Computed values

- tetragonal Sr$_8$O$_9$ [#123]: r²SCAN cell volume V 285.3 Å³, number of atoms in the cell 17, volume per atom 16.78 Å³
- HfMo3O8 [P3m1]: HSE06 volume of the unit cell (12 atoms) 136.6 Å³